Computed values

| formula | symmetry | system | theory | work function [eV] |
|---|---|---|---|---|
| WMo3C4(100) surface | Pmn2_1 | film thickness 7.2 Å | DFT-HSE06 | 4.30 |
| gamma-Ti3O5 | C2/c | (001) surface | r2SCAN+rVV10 | 3.85 |
| Sr2ScIrO6 | C2/m | (20-1) surface, ending in 2 O over Sr | DFT-r2SCAN | 4.49 |
| Ta8Sn(100) surface | I4/mmm | film thickness 14.7 Å | DFT-HSE06 | 4.11 |